Simulation summary

- orthorhombic ordered Mg₀.₅Hg₀.₅Te in Pmn2₁, #31: r2SCAN and r2SCAN+rVV10 largest electro-optic tensor element r_ij 13.0 pm/V, largest product of the cubed refractive index and the Pockels coefficient 302 pm/V, maximum n³r/ε with ε along the applied field 23.0 pm/V
- LaMg2TaN4 in Pmn21: r2SCAN meta-GGA largest electro-optic tensor element r_ij 3.39 pm/V, largest product of the cubed refractive index and the Pockels coefficient 42.8 pm/V, maximum n³r/ε with ε along the applied field 2.98 pm/V
- hexagonal La₃ZnAlS₇ in P6₃, #173: r2SCAN meta-GGA largest electro-optic tensor element r_ij 0.77 pm/V, largest product of the cubed refractive index and the Pockels coefficient 11.1 pm/V, maximum n³r/ε with ε along the applied field 0.68 pm/V
- beta-lanthanum disulphide: r2SCAN meta-GGA largest electro-optic tensor element r_ij 0.00 pm/V, largest product of the cubed refractive index and the Pockels coefficient 0.00 pm/V, maximum n³r/ε with ε along the applied field 0.00 pm/V
- rhombohedral Zn₃GaB₆PO₁₂ in R3m, #160: r2SCAN meta-GGA largest electro-optic tensor element r_ij 0.96 pm/V, largest product of the cubed refractive index and the Pockels coefficient 6.37 pm/V, maximum n³r/ε with ε along the applied field 0.86 pm/V
- orthorhombic Li₂Ga₂GeS₆ in Fdd2, #43: r2SCAN meta-GGA largest electro-optic tensor element r_ij 2.35 pm/V, largest product of the cubed refractive index and the Pockels coefficient 23.1 pm/V, maximum n³r/ε with ε along the applied field 2.50 pm/V
- cubic La₃Bi₅O₁₂ in I-43m, #217: r2SCAN meta-GGA largest electro-optic tensor element r_ij 3.28 pm/V, largest product of the cubed refractive index and the Pockels coefficient 33.4 pm/V, maximum n³r/ε with ε along the applied field 1.77 pm/V, optical index n 2.168
- tetragonal CaHfV₂O₈ in I-4m2, #119: r2SCAN meta-GGA largest electro-optic tensor element r_ij 3.98 pm/V, largest product of the cubed refractive index and the Pockels coefficient 32.6 pm/V, maximum n³r/ε with ε along the applied field 2.33 pm/V
- MoN2 in P-6m2: r2SCAN meta-GGA largest electro-optic tensor element r_ij 0.59 pm/V, largest product of the cubed refractive index and the Pockels coefficient 37.4 pm/V, maximum n³r/ε with ε along the applied field 2.36 pm/V
- trigonal BaZnSnF₆ in P3, #143: r2SCAN meta-GGA largest electro-optic tensor element r_ij 12.6 pm/V, largest product of the cubed refractive index and the Pockels coefficient 58.8 pm/V, maximum n³r/ε with ε along the applied field 1.96 pm/V
- tetragonal Mg₂CdZn₂S₅ in I-4m2, #119: r2SCAN meta-GGA largest electro-optic tensor element r_ij 1.59 pm/V, largest product of the cubed refractive index and the Pockels coefficient 16.1 pm/V, maximum n³r/ε with ε along the applied field 2.09 pm/V
- monoclinic ordered FeSe₀.₅S₁.₅ in Pm, #6: r2SCAN meta-GGA largest electro-optic tensor element r_ij 0.82 pm/V, largest product of the cubed refractive index and the Pockels coefficient 58.0 pm/V, maximum n³r/ε with ε along the applied field 2.63 pm/V
- beta-silver monoiodide in P6₃mc, #186: r2SCAN and r2SCAN+rVV10 largest electro-optic tensor element r_ij 4.05 pm/V, largest product of the cubed refractive index and the Pockels coefficient 41.5 pm/V, maximum n³r/ε with ε along the applied field 6.55 pm/V
- tetragonal La₂MoO₆ in I-42m, #121: r2SCAN meta-GGA largest electro-optic tensor element r_ij 2.56 pm/V, largest product of the cubed refractive index and the Pockels coefficient 19.6 pm/V, maximum n³r/ε with ε along the applied field 1.45 pm/V
- orthorhombic Ba₂MgSbAs in Cmc2₁, #36: r2SCAN and r2SCAN+rVV10 largest electro-optic tensor element r_ij 3.15 pm/V, largest product of the cubed refractive index and the Pockels coefficient 73.8 pm/V, maximum n³r/ε with ε along the applied field 4.69 pm/V
- PbGe4O9 in C2: r2SCAN meta-GGA largest electro-optic tensor element r_ij 5.77 pm/V, largest product of the cubed refractive index and the Pockels coefficient 42.3 pm/V, maximum n³r/ε with ε along the applied field 2.81 pm/V
- monoclinic bismuth indate in C2/c, #15: r2SCAN meta-GGA largest electro-optic tensor element r_ij 0.00 pm/V, largest product of the cubed refractive index and the Pockels coefficient 0.00 pm/V, maximum n³r/ε with ε along the applied field 0.00 pm/V
- BPSe4 in I-4: r2SCAN meta-GGA largest electro-optic tensor element r_ij 5.38 pm/V, largest product of the cubed refractive index and the Pockels coefficient 100 pm/V, maximum n³r/ε with ε along the applied field 11.8 pm/V
- monoclinic MgGa₂Te₂Se₂ in C2, #5: r2SCAN and r2SCAN+rVV10 largest electro-optic tensor element r_ij 4.77 pm/V, largest product of the cubed refractive index and the Pockels coefficient 87.2 pm/V, maximum n³r/ε with ε along the applied field 9.13 pm/V
- triclinic SrLa₅F₁₇ in P1, #1: r2SCAN meta-GGA largest electro-optic tensor element r_ij 1.12 pm/V, largest product of the cubed refractive index and the Pockels coefficient 4.74 pm/V, maximum n³r/ε with ε along the applied field 0.37 pm/V
- ZnCN2 in I-42d: r2SCAN meta-GGA largest electro-optic tensor element r_ij 1.13 pm/V, largest product of the cubed refractive index and the Pockels coefficient 5.75 pm/V, maximum n³r/ε with ε along the applied field 0.87 pm/V
- hexagonal W₃MoSe₄S₄ in P-6m2, #187: r2SCAN and r2SCAN+rVV10 largest electro-optic tensor element r_ij 0.31 pm/V, largest product of the cubed refractive index and the Pockels coefficient 16.7 pm/V, maximum n³r/ε with ε along the applied field 1.17 pm/V
- rhombohedral ordered Ba₃As₀.₅P₁.₅ in R3, #146: r2SCAN and r2SCAN+rVV10 largest electro-optic tensor element r_ij 0.99 pm/V, largest product of the cubed refractive index and the Pockels coefficient 16.4 pm/V, maximum n³r/ε with ε along the applied field 1.10 pm/V
- orthorhombic Zn₂GaTaN₄ in Pmn2₁, #31: r2SCAN meta-GGA largest electro-optic tensor element r_ij 1.58 pm/V, largest product of the cubed refractive index and the Pockels coefficient 24.7 pm/V, maximum n³r/ε with ε along the applied field 1.96 pm/V
- monoclinic Cu₂Ga₂Se₃S in C2, #5: r2SCAN meta-GGA largest electro-optic tensor element r_ij 3.91 pm/V, largest product of the cubed refractive index and the Pockels coefficient 105 pm/V, maximum n³r/ε with ε along the applied field 9.24 pm/V
- CuZn2AlTe4 in I-42m: r2SCAN and r2SCAN+rVV10 largest electro-optic tensor element r_ij 3.44 pm/V, largest product of the cubed refractive index and the Pockels coefficient 81.1 pm/V, maximum n³r/ε with ε along the applied field 7.90 pm/V
- tetragonal zinc tin diphosphide in P-4m2, #115: r2SCAN meta-GGA largest electro-optic tensor element r_ij 2.90 pm/V, largest product of the cubed refractive index and the Pockels coefficient 101 pm/V, maximum n³r/ε with ε along the applied field 7.82 pm/V